Calculated properties

Within phonons alone in PBEsol, with the spins held in order, at 300 K, Fe$_4$Co in I4/mmm is found to have an electron mean free path due to electron-phonon scattering at 300 K of 18.1 nm and a phonon contribution to the electrical resistivity at 300 K of 7.11 μΩ cm. When Fe0.8Co0.2 (alloy, Im-3m) is measured, the resistivity is 19.34 μΩ cm (303 K).